[PBEsol] CuZn3O4 (space group Cm): conventional cell volume = 187.7 Å³, number of formula units Z = 2
[RPBE] LiF (space group Fm-3m): unit-cell volume (Z = 4) = 71.84 Å³